1. orthorhombic Ni4Pt3Zn (space group #51): r2SCAN worst-axis ρ_0λ 14.8 ×10⁻¹⁶ Ω m², current spin polarisation P 42 %
2. Rh2Au2Zn3 (space group R-3m): r2SCAN worst-axis ρ_0λ 15.6 ×10⁻¹⁶ Ω m²
3. orthorhombic VNi6Zn5 (space group #65): r2SCAN worst-axis ρ_0λ 29.4 ×10⁻¹⁶ Ω m²
4. Ni3Pd5 (space group P4/mmm): r2SCAN worst-axis ρ_0λ 10.7 ×10⁻¹⁶ Ω m², current spin polarisation P 37 %
5. tetragonal MgZr2Co3 (space group #123): r2SCAN worst-axis ρ_0λ 43.5 ×10⁻¹⁶ Ω m²
6. monoclinic Hf2NiPd (space group #12): r2SCAN worst-axis ρ_0λ 33.6 ×10⁻¹⁶ Ω m²
7. tetragonal MgAgGa (space group #107): r2SCAN worst-axis ρ_0λ 40.1 ×10⁻¹⁶ Ω m²
8. MgPd2Al5 (space group Immm): r2SCAN worst-axis ρ_0λ 16.4 ×10⁻¹⁶ Ω m²
9. La2ScAu3Al4 (space group P-4m2): r2SCAN worst-axis ρ_0λ 32.6 ×10⁻¹⁶ Ω m²
10. monoclinic Ba2Pt5Si4 (space group #12): r2SCAN worst-axis ρ_0λ 23.1 ×10⁻¹⁶ Ω m²
11. hexagonal Mn2AsP (space group #187): r2SCAN worst-axis ρ_0λ 22.3 ×10⁻¹⁶ Ω m²
12. tetragonal VNiAl2 (space group #123): r2SCAN worst-axis ρ_0λ 18.1 ×10⁻¹⁶ Ω m²